First-principles data

Compound  Symmetry  Case  Functional  Remark  Result
In3SbS6(100) slab  P2_1/m, no. 11  -  r²SCAN+rVV10  -  E_surf 0.4 J/m²
USc2Rb2Te6  C2/m, no. 12  -  r²SCAN+rVV10 shifted to the HSE06 gap  -  direct absorption onset at α = 10 μm⁻¹ 2.44 eV; ideal PCE at 0.5 μm absorber thickness (direct transitions only) 22.1 %
Fm-3m zirconia(110) with a P4_2/mnm V8N(100) overlayer  -  -  r²SCAN+rVV10  -  shortest film–substrate distance 1.95 Å; interface dipole potential 1.42 eV
Ag2PoAt  P-1, no. 2  -  r²SCAN+rVV10  -  silver 4d density of states at the Fermi energy per eV per silver atom 0.014; polonium 6p density of states at the Fermi energy per eV per polonium atom 0.14; astatine 6p density of states at the Fermi energy per eV per astatine atom 0.022
CsTbZnSe3  Cmcm  Tb on Zn's site  r²SCAN+rVV10 with HSE06 band edges  further charges may be stable  number of unpaired spins in the +1 charge state (4f electrons not counted) 0.00; number of unpaired spins in the 0 charge state (4f electrons not counted) 1
SnNi2LaN  Cmcm, no. 63  119Sn Mössbauer effect  r2SCAN  -  isomeric shift of Sn referred to CaSnO3 or SnO2 1.75 mm/s; quadrupolar splitting for Sn 0.39 mm/s; EFG tensor eigenvalue V_zz for Sn -4.14 ×10²¹ V/m²; Sn quadrupolar asymmetry parameter η_Q 0.92
V2SrO6  P-31m, no. 162  mobile holes (h⁺)  r²SCAN + SOC  -  maximum S²σ/τ at 300 K 28 ×10¹⁰ W/(m K² s); maximum S²σ/τ at 600 K 48 ×10¹⁰ W/(m K² s); maximum S²σ/τ at 900 K 55 ×10¹⁰ W/(m K² s)
Cr5TiSi2  P-4m2, no. 115  -  PBEsol  -  formation enthalpy -0.4 eV per atom
VMoRhPt  Pmmm  -  r2SCAN  metallic, and in good metals electrons carry most of the heat  bulk/shear modulus ratio 1.84; speed of longitudinal sound waves 6.08 km s⁻¹; S-wave velocity V_S 3.41 km s⁻¹; average sound velocity 3.80 km s⁻¹; Debye temperature 467 K; minimum lattice contribution to the thermal conductivity 1.2 W/m-K
IrCo5  C2/m, no. 12  -  r2SCAN  -  DOS at E_F with SOC 0.86 per eV per atom; binding energy per atom relative to free atoms (SOC included) 4.91 eV per atom
In2Sr3Si4  C2/m, no. 12  -  r2SCAN  -  modulus of elasticity in shear 29.6 GPa; elastic modulus (E) 74.0 GPa; Poisson's coefficient ν 0.25; crystal density 4.34 g/cm³; K 47.9 GPa; universal anisotropy index A^U 1.0
Mn6FeSnN2  P4/mmm  -  r²SCAN + SOC  -  m_orb(N) for M ∥ c -0.002 Bohr magnetons; orbital moment per N atom (M ∥ a) -0.001 Bohr magnetons